Simulation summary

crystal	symmetry	theory	result
rhombohedral Mg2Zn3O5	R-3m, no. 166	PET-OMAD-S (machine-learned potential)	volume of the unit cell (hexagonal axes, 30 atoms) 287.2 Å³; volume per atom 9.575 Å³
tetragonal BaMgAsBr	P4/nmm, no. 129	DFT (PBEsol)	unit cell volume 226.4 Å³; number of atoms in the cell 8
cubic In2Sn	Fm-3m, no. 225	DFT (r2SCAN)	unit cell volume 369.5 Å³; number of atoms in the cell 12; volume per atom 30.79 Å³
trigonal LiLuAg2P2	P-3m1, no. 164	hybrid DFT (HSE06)	unit-cell volume (6 atoms) 103.3 Å³; volume per atom 17.21 Å³